First-principles data

| Compound | Space group | Functional | Result |
|---|---|---|---|
| Cu3S2Cl2 | P2/m | r2SCAN | field gradient Vzz (S) 19.8 ×10²¹ V/m²; field gradient's asymmetry (S) 0.20; quadrupole coupling size (S) 33.2 MHz; highest NQR line (S) 16.7 MHz; field gradient Vzz (Cl) 7.26 ×10²¹ V/m²; field gradient's asymmetry (Cl) 0.23 |
| VSn2 | Fddd | r2SCAN | field gradient Vzz (V) -3.56 ×10²¹ V/m²; field gradient's asymmetry (V) 0.10; quadrupole coupling size (V) 4.47 MHz; highest NQR line (V) 0.957 MHz |
| Ba5SrO6 | C2/m | r2SCAN | strongest infrared line 115 cm-1; strongest infrared line's intensity 2300 km/mol; total infrared intensity 8790 km/mol; highest polar longitudinal frequency 418 cm-1 |
| Heusler Ir2MnGa | - | r2SCAN | unscreened plasma energy of free electrons 4.50 eV; lowest plasmon 20.43 eV; sunlight absorbed by an opaque piece 48 %; daylight through a 10 nm film 23 %; mean interband ε2 from 800 to 2500 nm 20 |